Computed values

## Co3B in I-4
r²SCAN with spin-orbit coupling in second variation results
r2SCAN orbital moment on the atom with the largest magnetic moment: 0.057 Bohr magnetons